Calculated properties

At the DFT (r2SCAN) level, V₃Fe₃Sn₄ in #123 shows a magnetic moment per formula unit of 6.54 μB.

According to AM05, Sc2Mn3Ir in R-3m (remark: doubtful; another spin order may be lower) has a magnetic moment per formula unit of 0.97 μB.

At the WC level, Fe₄SbAs in #74 (remark: another spin order may be lower) shows a magnetic moment per formula unit of 8.05 μB.

According to DFT (PBE), TiBO3 in C2/c has a magnetic moment per formula unit of 0.00 μB.

At the DFT (r2SCAN) level, Hf₃Fe₄Ge₄ in #71 shows a magnetic moment per formula unit of 0.00 μB.

According to r2SCAN+rVV10, AgMnBr₃ in #12 (remark: other calculations of this phase find no net moment) has a magnetic moment per formula unit of 5.0 μB.

At the DFT (LDA) level, CoFe in #65 shows a magnetic moment per formula unit of 4.38 μB.

At the r2SCAN+rVV10 level, Ba4AuSe3 in Pm-3m shows a magnetic moment per formula unit of 1.00 μB.

At the DFT (PBEsol) level, Gd₃RbK₂S₆ in #12 (remark: another spin order may be lower) shows a magnetic moment per formula unit of 21.0 μB.

At the DFT (r2SCAN) level, Na2AgCoO3 in P-1 shows a magnetic moment per formula unit of 0.00 μB.

According to DFT (r2SCAN), Er₆Cu₂Al in #71 (remark: 4f moments left out) has a magnetic moment per formula unit of 0.00 μB.

According to LAK, Li₆AlP₃ in #8 has a magnetic moment per formula unit of 0.00 μB.

At the DFT (r2SCAN) level, FeSi₄P₄ in #1 shows a magnetic moment per formula unit of 0.00 μB.

According to SCAN, rutile VO2 in P42/mnm has a magnetic moment per formula unit of 1.00 μB.

At the MS-PBEl level, Sr₂CoPd₃Ge₄ in #115 (remark: another spin order may be lower) shows a magnetic moment per formula unit of 1.25 μB.

According to DFT (r2SCAN), HfZr₃N₂ in #164 (remark: the magnetic order is undecided) has a magnetic moment per formula unit of 0.76 μB.